Computed values

Ac3PN5 in I4/mcm was studied in DFT-r2SCAN, where its magnetisation equals 0.081 T and its spin polarisation at Fermi level equals -87 %.
Within DFT-PBEsol, InGaSb2 in Pmc21 is found to have an energy of formation of -0.1 eV/atom.
Within DFT-r2SCAN, Sr3Ca2(PO4)3F in P1 is found to have an electron density of states mass of 0.51 m_e, an effective density of conduction states at 300 K of 9.2e+18 per cm³, a distance to the next conduction band of 0.85 eV, a hole mass of 20 m_e, a hole density of states mass of 12 m_e and an effective density of valence states at 300 K of 1.1e+21 per cm³.
a hexagonal C(0001)/orthorhombic Ba2ZnBi2(110) Schottky contact was studied in r²SCAN+rVV10 with HSE06 band edges (remark: this method failed a lab check: a barrier's change between two metals on one substrate), where its electron barrier equals 0.53 eV and its hole barrier equals -0.49 eV.
Within DFT-HSE06, ZnInAlSe4 in I-4 is found to have a density of 4.726 g/cm³, a mean distance to the nearest neighbour of 2.440 Å, a lattice constant a of 5.783 Å, a lattice constant c of 10.99 Å and a mean distance from Se to its 3 nearest neighbours of 2.494 Å.
Within DFT-r2SCAN, La5CoIrAu2 in Cmc21 is found to have a resistivity times mean free path along worst axis of 66.5 ×10⁻¹⁶ Ω m².
LiIn in Fd-3m was studied in DFT-r2SCAN, where its absorption of a small sphere in water (400 to 700 nm) equals 7.4 μm²/μm³ and its absorption of a small sphere in water (700 to 1350 nm) equals 3.3 μm²/μm³.
Within r²SCAN+rVV10 with HSE06 band edges, orthorhombic RuAs2(010) deposited on cubic BAs(110) is found to have a valence offset (film less substrate) of -0.47 eV and a conduction offset (film less substrate) of -1.23 eV.
Within r²SCAN+U, Ta2WO6 in P42/mnm is found to have a mean Bader basin volume (Ta) of 9.2 Å³, a mean Bader basin volume (W) of 13.6 Å³ and a mean Bader basin volume (O) of 12.5 Å³.
Within DFT-r2SCAN, Y5Se in Cm is found to have a volume of 31 Å³/atom.
Y4S3O4 in Amm2 was studied in vdW-DF-cx, where its mean electron mass equals 0.37 m_e.
Na5SnAs3 in P21/c was studied in DFT-r2SCAN, where its energy of formation equals -0.6 eV/atom.
B2O3 in R-3c was studied in r²SCAN + spin-orbit coupling, where its r2SCAN gap with the coupling equals 5.46 eV. Measurements on B2O3 (amorphous) find an optical gap of 7.2 eV (UV absorption edge).
Within r²SCAN+rVV10, C7H10N2O6 in C2/c is found to have an electron density of states mass of 9.7 m_e, an effective density of conduction states at 300 K of 7.6e+20 per cm³, a distance to the next conduction band of 0.00 eV, a hole mass of 5.6 m_e, a hole density of states mass of 5.1 m_e and an effective density of valence states at 300 K of 2.9e+20 per cm³.
Within r²SCAN with HSE06 band edges, N_O in WO3 in P21/c (Wyckoff position 4e (0.04, 0.54, 0.28), at the chemical potential limit most favorable to the defect) is found to have a formation energy with Fermi level at valence band top (charge +3) of -1.99 eV, a formation energy with Fermi level at valence band top (charge +2) of -0.25 eV, a formation energy with Fermi level at valence band top (charge 0) of 3.59 eV and a formation energy with Fermi level at valence band top (charge -1) of 5.12 eV.
CaS2C2O6F6 in R-3 was studied in r²SCAN+D3(BJ), where its mean electron mass equals 0.90 m_e.